Simulation summary

When Pb₃Zn (Fm3̄m, No. 225) is calculated with MACE-MPA-0 (machine-learned potential), the conventional cell volume (16 atoms) is 462.1 Å³.
We ran r2SCAN+rVV10 on CuNa₂SbTe₄ (I4̄2m, No. 121) and found that its conventional cell volume (Z = 2) is 553.6 Å³ and its volume per atom is 34.60 Å³.
When Al₂Ni₄ThCe (P6̄m2, No. 187) is calculated with r2SCAN, the unit cell volume (8 atoms) is 136.8 Å³.
When GeTiO₄ (P312, No. 149) is calculated with SevenNet-0 (machine-learned potential), the volume of the conventional unit cell is 265.5 Å³ and the number of atoms in the cell is 12.
We ran r2SCAN+rVV10 on BiClF2 (Cmcm) and found that its cell volume V is 271.4 Å³ and its number of formula units Z is 4.
We ran r2SCAN+rVV10 on BaRuSb3 (I4mm) and found that its unit cell volume is 263.6 Å³, its number of atoms in the cell is 10 and its volume per atom is 26.36 Å³.
When InMg₂NaSe₃S (Cm, No. 8) is calculated with HSE06, the unit cell volume is 438.2 Å³ and the number of atoms in the cell is 16.
We ran PET-OMAD-S (machine-learned potential) on GaZnPtCa (R3m, No. 160) and found that its conventional cell volume (hexagonal axes) is 241.9 Å³ and its number of formula units Z is 3.
When wolframite InTaO4 (P2/c) is calculated with PBEsol, at 300 K with vibrations, on the crystal relaxed again in that, the cell volume is 145.9 Å³ and the number of formula units Z is 2.
When potassium blue bronze (Mo₁₀K₃O₃₀) is calculated with optB86b-vdW, the unit cell volume is 1213 Å³ and the number of atoms in the cell is 86.
We ran r2SCAN on ordered Sr₁.₅Ca₀.₅YO₃ (Cm, No. 8) and found that its unit cell volume is 366.4 Å³ and its number of atoms in the cell is 24.
When In₂Ni₄La₃ (C2/m, No. 12) is calculated with r2SCAN, the unit cell volume (Z = 2) is 385.9 Å³ and the volume per atom is 21.44 Å³.